First-principles data

Cu2ZnTiTe4 [Aem2]
functional: DFT (r2SCAN)
volume of the unit cell: 882.9 Å³
number of formula units Z: 4

SnCd3S3Te [R3m]
functional: r²SCAN+rVV10
unit cell volume (hexagonal axes): 667.8 Å³
number of atoms in the cell: 24

KSrCl3 [R-3]
functional: r²SCAN+rVV10
unit cell volume (hexagonal axes): 988.2 Å³
number of atoms in the cell: 30
volume per atom: 32.94 Å³

OsLa6NaI12 [R-3]
functional: hybrid DFT (HSE06)
volume of the unit cell (hexagonal axes): 2627 Å³
number of atoms in the cell: 60

Bi [P6_3/mmc]
functional: DFT (LDA)
unit cell volume (2 atoms): 58.45 Å³
volume per atom: 29.23 Å³

ScCoIr2B2 [Cccm]
functional: PET-OMat-S (machine-learned potential)
volume of the unit cell: 293.6 Å³
number of atoms in the cell: 24

Ni2Sb2Te5 [P3]
functional: DFT (r2SCAN)
cell volume V: 1266 Å³
number of formula units Z: 5
volume per atom: 28.13 Å³

Co2ZrCa [P4/mmm]
functional: DFT (r2SCAN)
unit cell volume: 72.15 Å³
number of atoms in the cell: 4

Sc2MnMgLi2O6 [Fddd]
functional: r²SCAN+U
cell volume (Z = 8): 966.7 Å³

Ag2B2SSe3 [C2]
functional: PET-OMat-S (machine-learned potential)
volume of the conventional unit cell: 297.2 Å³
number of formula units Z: 2

Ir5Ge2B [I4/mcm]
functional: DFT (r2SCAN)
unit cell volume: 437.8 Å³
number of formula units Z: 4

HfAg2Au [I4/mmm]
functional: DFT (r2SCAN)
volume of the conventional unit cell (8 atoms): 143.5 Å³

RhSi2 [Fm-3m]
functional: DFT (r2SCAN)
volume of the conventional unit cell: 179.6 Å³
number of atoms in the cell: 12

CrTi2O5 [Cmcm]
functional: DFT-PBE
unit cell volume: 369.9 Å³
number of formula units Z: 4

SrPtIn [Pnma]
functional: DFT (r2SCAN)
unit cell volume (12 atoms): 294.0 Å³
volume per atom: 24.50 Å³

WHfCS [P-6m2]
functional: DFT (r2SCAN)
cell volume (8 atoms): 111.0 Å³

MoWNb [I4mm]
functional: DFT (r2SCAN)
volume of the unit cell: 98.52 Å³
number of atoms in the cell: 6

ordered LaCu2Ga0.5Al0.5 [P-3m1]
functional: DFT (r2SCAN)
unit cell volume: 157.4 Å³
number of atoms in the cell: 8

ZnHg4S5 [P3m1]
functional: DFT-PBEsol
volume of the conventional unit cell: 483.4 Å³
number of formula units Z: 2
volume per atom: 24.17 Å³

Pd15Mn4Mg [P4/mmm]
functional: DFT (r2SCAN)
cell volume V: 298.4 Å³
number of atoms in the cell: 20

Li2H2OSe [Pm]
functional: PBE+D3(BJ)
unit cell volume: 70.73 Å³
number of atoms in the cell: 6

Pd2Ag5 [C2/m]
functional: DFT-PBEsol
unit-cell volume: 223.5 Å³
number of atoms in the cell: 14

NbTa5W [Cm]
functional: PET-MAD-S 1.6 (machine-learned potential)
unit cell volume (14 atoms): 248.9 Å³
volume per atom: 17.78 Å³

VBiC2 [R3m]
functional: MACE-MPA-0+D3(BJ) (machine-learned potential)
unit cell volume (hexagonal axes): 185.2 Å³
number of formula units Z: 3

ordered ScTa0.5Nb0.5O4 [C2]
functional: DFT (LDA)
volume of the conventional unit cell (24 atoms): 251.7 Å³

TaSbS5 [I4mm]
functional: MACE-MPA-0 (machine-learned potential)
volume of the conventional unit cell: 496.6 Å³
number of atoms in the cell: 14

MgIrZn2 [I-4m2]
functional: DFT (r2SCAN)
unit cell volume (Z = 2): 115.5 Å³
volume per atom: 14.43 Å³

layered perovskite RuSr2O4
functional: DFT-PBEsol
unit cell volume: 186.0 Å³
number of formula units Z: 2

TaCs3Se4 [I-42m]
functional: DFT-PBEsol
volume of the unit cell: 788.4 Å³
number of formula units Z: 2

GaInO3 [R-3]
functional: DFT-PBEsol
volume of the conventional unit cell (hexagonal axes, 30 atoms): 333.7 Å³

Mo3Nb2Ta [P2/m]
functional: DFT-PBEsol
unit-cell volume: 97.81 Å³
number of atoms in the cell: 6
volume per atom: 16.30 Å³

NiCoGe4 [R-3m]
functional: DFT (LDA)
conventional cell volume (hexagonal axes, Z = 3): 258.3 Å³